Calculated properties

palladium silicide (Pd₆Si) (Cmcm, #63); r2SCAN; width of the hyperbolic range of photon energy 0.00 eV; chroma C* 4; lightness L* 81; redness a* 3; yellowness b* 3; least plasma energy over polarisations 3.11 eV
zinc-blende Sn₀.₅Ge₀.₅; r2SCAN+rVV10; width of the hyperbolic range of photon energy 0.00 eV; chroma C* 4; lightness L* 71; redness a* 4; yellowness b* -2; share of sunlight that a flat surface absorbs 54 %
Mg-Pt-In compound Mg₃Pt₄In₈ (Pm3̄m, #221); r2SCAN+rVV10; width of the hyperbolic range of photon energy 0.00 eV; chroma C* 2; lightness L* 81; redness a* 1; yellowness b* -1; least plasma energy over polarisations 5.45 eV
Pa-Sc-Fe compound PaSc₂Fe (Cmcm, #63); r2SCAN; width of the hyperbolic range of photon energy 0.00 eV; chroma C* 1; lightness L* 78.5; redness a* -1; yellowness b* 1; least plasma energy over polarisations 1.92 eV
strontium bismuth nitride (Sr₉Bi₃N₂) (P4/mmm, #123); r2SCAN+rVV10; width of the hyperbolic range of photon energy 0.00 eV; chroma C* 8; lightness L* 63.8; redness a* -1; yellowness b* -8; least plasma energy over polarisations 1.54 eV
Fe-Co-Ga compound FeCo₄Ga (C2/m, #12); r2SCAN; width of the hyperbolic range of photon energy 0.00 eV; chroma C* 5; lightness L* 78.9; redness a* 3; yellowness b* 4; least plasma energy over polarisations 5.79 eV
Ca-Zn-Ga compound Ca₂ZnGa₃ (Cm, #8); r2SCAN; width of the hyperbolic range of photon energy 0.00 eV; chroma C* 4; lightness L* 80; redness a* -3; yellowness b* -3; least plasma energy over polarisations 3.30 eV
Ba-Sn-Bi compound Ba₄Sn₉Bi₃ (R3m, #160); r2SCAN+rVV10; width of the hyperbolic range of photon energy 0.00 eV; chroma C* 2; lightness L* 83; redness a* 2; yellowness b* 1; least plasma energy over polarisations 2.48 eV
Hf₄CN₃ (R3̄m, #166); r2SCAN; width of the hyperbolic range of photon energy 0.00 eV; chroma C* 44; lightness L* 92; redness a* -7; yellowness b* 44; least plasma energy over polarisations 6.33 eV
NbTiBiCaO₆ (R3, #146); r2SCAN; width of the hyperbolic range of photon energy 0.00 eV; chroma C* 3; lightness L* 49; redness a* 3; yellowness b* 1; least plasma energy over polarisations 2.22 eV
yttrium nickel silicide (YNi₃Si₂) (Imma, #74); r2SCAN; width of the hyperbolic range of photon energy 0.00 eV; chroma C* 3; lightness L* 71; redness a* 0.00; yellowness b* 3; least plasma energy over polarisations 2.98 eV
scandium phosphide (Sc₃P) (Pnma, #62); r2SCAN+rVV10; width of the hyperbolic range of photon energy 0.00 eV; chroma C* 9; lightness L* 73; redness a* 3; yellowness b* 9; least plasma energy over polarisations 1.03 eV
lanthanum zirconium nitride (La₄ZrN₄) (R3̄m, #166); r2SCAN; width of the hyperbolic range of photon energy 0.00 eV; chroma C* 27; lightness L* 50; redness a* 26; yellowness b* -8; least plasma energy over polarisations 3.23 eV